* Ca6SnO8 (Fm-3m), native oxygen interstitial (O_i): r2SCAN with HSE06 band edges (+1/+2) double donor level below the conduction band 4.45 eV, (0/+1) donor level above the valence band 1.06 eV, donor ionization energy (0/+1) 3.85 eV, acceptor ionization energy (-1/0) 3.25 eV, (-1/0) acceptor level below the conduction band 1.65 eV
* Ag2MgGeO4 (I-4), strontium dopant on a silver site (Sr_Ag), 2c lattice site at (0, 0.5, 0.25) in reduced coordinates: r2SCAN with HSE06 band edges (remark: further charges may be stable) donor ionization energy (0/+1) 0.05 eV
* In2(CN2)3 (R-3c), native nitrogen interstitial (N_i): r2SCAN with HSE06 band edges (remark: further charges may be stable) (+2/+3) triple donor level below the conduction band 3.01 eV, (+1/+2) double donor level above the valence band 0.84 eV, (+1/+2) double donor level below the conduction band 2.53 eV, (0/+1) donor level above the valence band 0.93 eV, donor ionization energy (0/+1) 2.44 eV
* brannerite-type ZnV2O6 (C2/m), Mo on V's site: DD-RSH-CAM (remark: further charges may be stable) donor ionization energy (0/+1) 2.44 eV
* ferroelectric LiTaO3 (R3c), interstitial O: r2SCAN with HSE06 band edges (+3/+4) transition level below the conduction band 5.09 eV, (+2/+3) triple donor level above the valence band 0.83 eV, (+2/+3) triple donor level below the conduction band 4.56 eV, (+1/+2) double donor level above the valence band 1.40 eV, (+1/+2) double donor level below the conduction band 3.99 eV
* Cs3Y(PO4)2 (P2_1), vanadium dopant on an yttrium site, on the 2a site, fractional coordinates 0.16, 0.15, 0.66: DD-RSH-CAM (+1/+2) double donor level below the conduction band 8.18 eV, (0/+1) donor level above the valence band 2.68 eV, donor ionization energy (0/+1) 6.13 eV, acceptor ionization energy (-1/0) 5.97 eV, (-1/0) acceptor level below the conduction band 2.84 eV
* chalcopyrite AgAlS2 (I-42d), P on S's site: HSE06 donor ionization energy (0/+1) 3.04 eV, acceptor ionization energy (-1/0) 1.42 eV, (-1/0) acceptor level below the conduction band 1.73 eV
* MgSn2O5 (Cmcm), aluminum dopant on a tin site (Al_Sn): r2SCAN with HSE06 band edges donor ionization energy (0/+1) 2.88 eV, acceptor ionization energy (-1/0) 1.43 eV, (-1/0) acceptor level below the conduction band 2.17 eV
* PdGeO4 (C2/m), interstitial O: r2SCAN+rVV10 with HSE06 band edges (+1/+2) double donor level below the conduction band 2.70 eV, (0/+1) donor level above the valence band 1.14 eV, donor ionization energy (0/+1) 1.97 eV
* CH10AlFN2O6P2 (Cmcm), sulfur dopant on a fluorine site (S_F): r2SCAN+rVV10 with HSE06 band edges (+2/+3) triple donor level below the conduction band 6.94 eV, (+1/+2) double donor level above the valence band 1.08 eV, (+1/+2) double donor level below the conduction band 6.26 eV, (0/+1) donor level above the valence band 2.03 eV, donor ionization energy (0/+1) 5.31 eV
* ZnIn2TeSe3 (P1), zinc vacancy defect (Vac_Zn): HSE06 (0/+2) transition level below the conduction band 1.59 eV, acceptor ionization energy (-1/0) 0.58 eV, (-1/0) acceptor level below the conduction band 1.08 eV, (-2/-1) double acceptor level above the valence band 0.87 eV, (-2/-1) double acceptor level below the conduction band 0.79 eV
* Pb3ZrTi2O9 (Cm), Ti on Zr's site: r2SCAN with HSE06 band edges (remark: further charges may be stable; Its formation energy is below zero at every Fermi level, so either the crystal takes up this defect in bulk, or a competing phase that would limit it isn't listed) (0/+4) transition level below the conduction band 3.28 eV
* ferroelectric orthorhombic zirconia, copper dopant on a zirconium site (Cu_Zr): r2SCAN with HSE06 band edges (remark: further charges may be stable) (-3/-2) triple acceptor level below the conduction band 1.79 eV
* cubic lanthanum oxide, native oxygen interstitial (O_i): r2SCAN with HSE06 band edges (+1/+2) double donor level below the conduction band 4.84 eV, (0/+1) donor level above the valence band 0.38 eV, donor ionization energy (0/+1) 4.55 eV, (-2/0) transition level above the valence band 1.48 eV, (-2/0) transition level below the conduction band 3.44 eV
* Ti3O3N2 (Cm), manganese dopant on a titanium site (Mn_Ti), on the 2a site, fractional coordinates 0.73, 0, 0.89: r2SCAN with HSE06 band edges (remark: further charges may be stable) (+1/+3) transition level below the conduction band 2.30 eV, (0/+1) donor level above the valence band 1.15 eV, donor ionization energy (0/+1) 1.83 eV, acceptor ionization energy (-1/0) 2.23 eV, (-1/0) acceptor level below the conduction band 0.75 eV
* ZnMo2O7 (P2_1), cobalt dopant on a zinc site (Co_Zn): r2SCAN with HSE06 band edges (+2/+3) triple donor level below the conduction band 4.80 eV, (+1/+2) double donor level above the valence band 0.68 eV, (+1/+2) double donor level below the conduction band 4.17 eV, (0/+1) donor level above the valence band 1.89 eV, donor ionization energy (0/+1) 2.96 eV
* calcium pyrovanadate (Ca2V2O7) (C2/m), nitrogen dopant on an oxygen site (N_O), 2c lattice site at (0, 0, 0.5) in reduced coordinates: r2SCAN with HSE06 band edges (+2/+3) triple donor level below the conduction band 3.95 eV